Crystal & Space group & Method & Remark & Highest Γ-point phonon frequency [cm^-1] \\
\hline
MgAgAlTe3 & Cm & r2SCAN & without LO-TO splitting & 331 \\